Within optB86b-vdW, Sn3Bi2Se6 (#166) is found to have a net magnetic moment of 0.00 μB/formula unit.
Within optB88-vdW, MoNiMn2O6 (#146) (remark: doubtful) is found to have a magnetic moment per formula unit of 6.69 μB.
Within DFT (PBEsol), InLi2Ce (#225) (remark: another spin order may be lower) is found to have a total spin moment of 0.93 μB/formula unit.
Within DFT (PBE), MnFe6 (C2/m) (remark: another spin order may be lower) is found to have a total magnetic moment per formula unit of 13.96 μB.
ZnCa2O3 (#36) was studied in r2SCAN meta-GGA, where its magnetic moment equals 0.00 μB per formula unit.
Within DFT-LDA, NiZn2MgO4 (#65) (remark: another spin order may be lower) is found to have a net magnetic moment per formula unit of 2.0 μB.
Pb3Mg4Na4 (#71) was studied in r2SCAN meta-GGA, where its magnetic moment equals 0.00 μB/formula unit.
Tl4SnS3 (Cm) was studied in r2SCAN+rVV10, where its magnetic moment equals 0.00 μB/formula unit.
Within r2SCAN meta-GGA, BaRu2P2 (I4/mmm) is found to have a magnetic moment of 0.00 μB per formula unit.
Within r2SCAN+rVV10, CuPS3 (P42/mnm) is found to have a magnetic moment of 0.00 μB/formula unit.
Within r2SCAN meta-GGA, NiSbAs (#9) is found to have a magnetic moment of 0.00 μB/formula unit.
Li2CO3 (C2) was studied in r2SCAN+rVV10, where its net magnetic moment equals 0.00 μB/formula unit.
FeMn2Pt (P4/mmm) was studied in DFT (PBEsol) (remark: doubtful), where its net magnetic moment equals 1.12 μB/formula unit.
Within r2SCAN+rVV10, ZnCd2LaP3 (#194) is found to have a magnetic moment of 0.00 μB/formula unit.
Within PBEsol+SOC, Cu3AgCo2 (#123) (remark: another spin order may be lower) is found to have a total spin moment per formula unit of 3.39 μB.
rock-salt neptunium monosulfide was studied in OFR2 (remark: another spin order may be lower), where its net moment equals 3.80 μB per formula unit.